First-principles data

Task: estimate the r²SCAN result for TaRhIrPt (Pmmm, No. 47).
Answer: resistivity times mean free path along worst axis 12.2 ×10⁻¹⁶ Ω m²